Calculated properties

With SevenNet-0 (machine-learned potential), we obtain for β-quartz-type AlPO4 (-1% biaxial strain in the (0001) plane) a strain energy of 0.977 meV atom⁻¹ and an average in-plane normal stress (+ tensile, − compressive) of -1.079 GPa. Calculations on a hydrogen-for-oxygen substitution (HO) in non-crystalline Al18.18O63.64Zr18.18 (mean over sites) with HSE06 hybrid DFT (remark: this method missed its lab check; a learned potential made the glass; only 3 of 6 sites gave a value) yield an unrelaxed charge transition level from E_VBM, 0 → +1 in the 0 geometry of 3.31 eV and a vertical (Franck–Condon) 0 → +1 transition level below the CBM of 2.01 eV. With RPA+ on r2SCAN's orbitals, we obtain for diffusion of interstitial manganese in Al2O3 (corundum, +1 charge state) (remark: At the highest saddle the closed shell isn't the lowest electronic state; If the spin changes on the way, to 4 unpaired electrons, the barrier in r2SCAN could be as low as 2.69 eV; If the spin changes on the way, to 4 unpaired electrons, the barrier in HSE06 could be as low as 2.47 eV; If the spin changes on the way, to 2 unpaired electrons, the barrier in r2SCAN in the smaller cell could be as low as 3.43 eV; this method missed its lab check) a diffusion barrier in the (0 0 1) plane of 4.35 eV. Calculations on InMnCu2S4 (I-42m, No. 121) (at 300 K) with r2SCAN meta-GGA yield a phonon frequency at which cumulative κ_lat reaches 50% of the total of 40 cm^-1 and a phonon frequency at which cumulative κ_lat reaches 90% of the total of 71 cm^-1.